Calculated properties

Li2VS2 (Fmm2) | DFT-PBEsol | unit cell volume: 660.8 Å³ | number of atoms in the cell: 40
PbCa₄Te₅ (I4/mmm) | PET-OMAD-S (machine-learned potential) | unit cell volume (Z = 2): 634.0 Å³ | volume per atom: 31.70 Å³
Cd₃GeN (Pm-3m) | PET-MAD-S 1.6 (machine-learned potential) | cell volume V: 92.66 Å³ | number of formula units Z: 1
InBNP (P3m1) | MACE-MPA-0 (machine-learned potential) | cell volume: 56.86 Å³ | number of formula units Z: 1
Au₄Mn (I4/m) | DFT-r2SCAN | conventional cell volume (Z = 2): 170.4 Å³
NaCl-type scandium bismuthide | r²SCAN+rVV10 | conventional cell volume (Z = 4): 214.4 Å³
PtRh₂Zr₃ (P4/mmm) | WC | conventional cell volume: 106.1 Å³ | number of atoms in the cell: 6 | volume per atom: 17.68 Å³
CdZn3O4 (Cm) | PET-OMAD-S (machine-learned potential) | volume of the unit cell (16 atoms): 204.8 Å³
Y₂S₃ (yttrium sesquisulfide) (P-3m1) | DFT (LDA) | unit cell volume (Z = 1): 109.4 Å³ | volume per atom: 21.88 Å³
SnZrPb₂O₆ (Fm-3m) | DFT-r2SCAN | unit cell volume (Z = 4): 557.7 Å³
FeCo8Ni3 (P-31m) | DFT-PBEsol | volume of the unit cell: 125.6 Å³ | number of atoms in the cell: 12
cubic calcium zirconium oxide | DFT-r2SCAN | unit cell volume: 69.52 Å³ | number of atoms in the cell: 5 | volume per atom: 13.90 Å³
Sr2IrGa2 (C2/m) | DFT-PBEsol | volume of the unit cell (20 atoms): 496.5 Å³
ZnTeMoO₆ (P2₁2₁2) | HSE06+D3 | conventional cell volume: 236.8 Å³ | number of formula units Z: 2
Y₂CN₃Br (Cmmm) | r²SCAN+rVV10 | cell volume V: 446.6 Å³ | number of formula units Z: 4
Pt₁₀Zr₇ (Cmce) | MS2 | cell volume V: 1209 Å³ | number of atoms in the cell: 68